B1 LiF(100)/trigonal AgScSe2(0001) heterojunction; r2SCAN+rVV10 with HSE06 band edges; VBO (LiF relative to AgScSe2): -5.78 eV; CBO (LiF relative to AgScSe2): 4.71 eV